DFT results

## intermetallic Sc$_2$PdCu (space group Fm-3m)
r2SCAN results
λ$_{dip}$ (reflectance): 480 nm
reflectance at the local minimum of the reflection spectrum: 23 %

## CsRhS2 (space group R-3m)
r2SCAN results
cell volume per atom: 22 Å³ per atom

## magnesium cobalt fluoride MgCoF$_6$ (space group R-3), T = 600 K
r2SCAN+U results
phonon frequency at 50% of cumulative κ$_{lat}$ (grain size 100 nm): 79 cm⁻¹
phonon frequency at 90% of cumulative κ$_{lat}$ (grain size 100 nm): 304 cm⁻¹

## tetradymite-type Bi$_2$Te$_2$Se
GW (G0W0@r2SCAN) results
calculated E$_g$: 0.7 eV
experimental value: band gap 0.3 eV

## BaAs$_2$O$_6$ (space group C2/c)
SevenNet-0+D3(BJ) (machine-learned potential) results
cell volume per atom: 14 Å³ per atom

## rubidium barium osmium oxide Rb$_2$BaOsO$_6$ (space group R-3), Os-189 Mossbauer data
r2SCAN results
osmium isomer shift δ$_{IS}$ (rel. to Ir-189 source): -2.86 mm/s

## GeH$_4$ (space group I-43m)
LDA results
median energy of optical excitations: 6.906 eV

## V3SiO (space group Cmcm)
PBEsol+DMFT results
largest long-lived d-shell local moment in the paramagnetic state: 0.294 μ_B
highest instantaneous on-site magnetic moment of the d electrons: 1.887 μ_B
ratio of the quasiparticle effective mass to the band mass: 1.412

## CeAgAsO (space group P4/nmm)
r2SCAN results
V$_{zz}$(O): 0.27 ×10²¹ V/m²
EFG asymmetry parameter η at the O site: 0.00
magnitude of e²qQ/h at the O site: 0.170 MHz
highest pure quadrupole resonance frequency of oxygen: 0.051 MHz

## C$_7$H$_{10}$NO$_5$P (space group P-1)
r2SCAN+rVV10 shifted to the HSE06 gap results
energy at which direct absorption first reaches 1 per micrometre: 4.67 eV
calculated offset of the absorption onset above the band gap: 0.19 eV
energy at which direct absorption first reaches 10 per micrometre: 4.72 eV
optical absorption coefficient for vertical transitions at a wavelength of 589 nm: 0.00 per μm
theoretical maximum power conversion efficiency of a 0.5 μm thick solar cell from direct absorption: 0.0 %

## ordered Sr$_{0.25}$Ca$_{0.75}$Te (space group Cmmm), La dopant on a Ca site (La$_{Ca}$), Wyckoff 4f, x = 0.25, y = 0.25, z = 0.5
r2SCAN+rVV10 with HSE06 band edges results
number of unpaired spins in charge state +1: 0.00
number of unpaired spins in charge state 0: 1

## Y$_2$SiS (space group P4/mmm), cell parameters taken from Y$_2$SiSe
r2SCAN results
DOS within ~0.2 eV of E$_F$: 0.174 states/eV per atom
mean Fermi velocity ⟨v$_F$⟩: 5.658 10⁵ m/s

## intermetallic Y$_2$PdPt$_3$Al$_4$ (space group P-4m2)
r2SCAN results
ε′(633 nm): -8.9
ε″(633 nm): 14

## Mg3In2Te6 (space group C2)
r2SCAN+rVV10 results
magnetization M: 0.0 μ_B/atom

## SrB$_2$Se$_6$ (space group Cmc2$_1$)
HSE06 results
ε$_∞$: 5.39
real part of the refractive index: 2.32
birefringence: 0.359
sub-gap reflectivity R: 0.158
optical polarizability: 31.3 Å³ per formula unit

## wurtzite BeO (space group P63mc), V on Be's site
r2SCAN with HSE06 band edges results
number of unpaired spins in charge state -3: 4

## Cs$_2$Zn$_2$(SO$_4$)$_3$ (space group P2$_1$3)
HSE06 results
ε$_∞$: 2.64
minimum optical phonon frequency at q = 0: 30 cm⁻¹
wavenumber of the highest vibrational mode at the Brillouin zone center with TO–LO splitting: 1242 cm⁻¹

## CaLaPtAu (space group Amm2)
r2SCAN results
elastic modulus c$_{11}$: 107 GPa
elastic modulus c$_{12}$: 64.2 GPa
elastic modulus c$_{13}$: 58.3 GPa
elastic modulus c$_{22}$: 96.9 GPa
elastic modulus c$_{23}$: 44.8 GPa
elastic modulus c$_{33}$: 103 GPa

## Y4Hf3 (space group I4/mmm), +3% biaxial strain in the (001) plane
HSE06 results
calculated E$_g$: 0.0 eV

## intermetallic YNiZn$_4$ (space group R3m), cell parameters taken from YPdZn$_4$
HSE06 results
DOS within ~0.2 eV of E$_F$: 0.517 states/eV per atom

## α-SrTa$_2$O$_6$
r2SCAN with spin–orbit coupling results
r2SCAN gap with SOC: 3.80 eV
experimental value: band gap 4.4 eV (orthorhombic)

## C$_4$H$_{13}$Na$_5$O$_{16}$P$_2$ (space group C2/c)
r2SCAN+rVV10 shifted to the HSE06 gap results
energy at which direct absorption first reaches 1 per micrometre: 7.11 eV
calculated offset of the absorption onset above the band gap: 0.17 eV
energy at which direct absorption first reaches 10 per micrometre: 7.79 eV
optical absorption coefficient for vertical transitions at a wavelength of 589 nm: 0.00 per μm
theoretical maximum power conversion efficiency of a 0.5 μm thick solar cell from direct absorption: 0.0 %

## Pd5Au2Zn2 (space group C2/m), (100) surface, 11.2 Å film
r2SCAN+SOC results
WF: 4.8 eV

## NaGe$_3$P$_3$ (space group Pmc2$_1$)
vdW-DF-cx results
E$_f$: -0.2 eV per atom

## intermetallic NiIr$_2$ (space group Immm)
r2SCAN results
mean vibrational wavenumber of the Ni sublattice: 200 cm⁻¹
mean vibrational wavenumber of the Ir sublattice: 146 cm⁻¹

## HgGaCl4 (space group P-1), at 2 GPa
r2SCAN+D3(BJ) results
cell volume per atom: 24 Å³ per atom

## Pt7Pd (space group Fm-3m)
PBEsol results
remark: without LO-TO splitting
highest phonon wavenumber at q = 0 (without LO–TO splitting): 216 cm⁻¹

## Fr$_2$AgAsCl$_6$ (space group Fm-3m)
PET-MAD-S 1.6+D3(BJ) (machine-learned potential) results
lowest ω$_{opt}$(Γ) (< 0 if imaginary): 44.92 cm⁻¹

## calcium europium fluoride CaEu$_4$F$_{10}$ (space group Immm)
r2SCAN results
mean net atomic charge of Ca from Bader analysis: 1.71 e
mean net atomic charge of Eu from Bader analysis: 1.70 e
mean net atomic charge of F from Bader analysis: -0.85 e

## Co$_8$OsO$_4$(SO$_4$)$_7$ (space group Pm)
r2SCAN+U results
K$_0$: 78 GPa

## Cu(NO$_3$)$_2$·6H$_2$O (space group P-1)
r2SCAN+rVV10 results
elastic modulus c$_{44}$: 10.3 GPa
elastic modulus c$_{55}$: 5.2 GPa
elastic modulus c$_{66}$: 11.9 GPa
elastic modulus c$_{14}$: -2.0 GPa
elastic modulus c$_{15}$: 0.2 GPa
elastic modulus c$_{16}$: 6.7 GPa

## CaBiO2I (space group Cmcm)
r2SCAN shifted to the HSE06 gap results
RI at 589 nm (along a): 2.31
index of refraction along b at a wavelength of 589 nm: 2.20
n$_c$(589 nm): 2.30